DFT results

We ran DFT (PBEsol) on CaZnSiTe₄ (I4̄) (remark: doubtful: the cell and its end members may not have kept one structure) and found that its formation energy referenced to the I4̄2m phases of Ca₂SiTe₄ and Zn₂SiTe₄ is -19.27 meV atom⁻¹.